DFT results

compound & space group & system & functional & result & experimental value \\
\hline
LuCuSn & P6₃mc & - & phonons alone in PBEsol, at 300 K & mean free path of electrons at 300 K 29.3 nm & - \\
SnGeS₂ & Pmc2₁ & sheet, 1 layer & LDA & cleavage energy 0.64 J/m² & - \\
LiFeO₂ & P4̄m2 & - & r2SCAN+U & density 3.62 g/cm³; energy above competing phases 29 meV/atom & LiFeO2 (cubic, Fm-3m): density = 4.368 g/cm³ (single crystal) \\
MoO₃ & Ama2 & - & r2SCAN+rVV10 & shear modulus 50 GPa; Young's modulus 119 GPa & - \\
Na₂UTe₂O₁₀ & C2/m & - & r²SCAN & net moment 0.00 μB per atom & - \\
Rb₂Pb₃O₇ & P2/m & - & r2SCAN+rVV10 & net moment 0.00 μB per atom & - \\
β-Be & - & - & LDA & depth of absorption at 30.4 nm by TDDFT 456.4 nm; depth of absorption at 58.4 nm by TDDFT 22.2 nm; reflectance at 30.4 nm by TDDFT 0.37 %; reflectance at 58.4 nm by TDDFT 12.0 % & - \\
Sn₃C₂Ge & P3m1 & - & PBE+SOC & density of states within about 0.2 eV of the Fermi level 0.213 states/eV per atom & - \\
Mo₂Re₂C₃ & P6₃/mmc & - & PBE & density 13.01 g/cm³; energy above competing phases -17 meV/atom; cohesive energy 7.50 eV/atom; states at Fermi level 0.31 per eV per atom & - \\
ZrAl3-type Pd3In & I4/mmm & - & PBEsol with the coupling to phonons & Sommerfeld coefficient γ 1.72 mJ/(mol K²) & - \\
cubic SrHfO3 & Pm-3m & - & r²SCAN & energy of formation -3.61 eV per atom & SrHfO3 (Pnma): formation enthalpy = -426.26 kcal/mol (298 K) \\
Zr₂Ti₃ & Cm & neutral zirconium on the titanium site (site 4 of 6), 30-atom cell, Ti-rich & MACE-MPA-0 (machine-learned potential) & defect formation energy -0.06 eV & - \\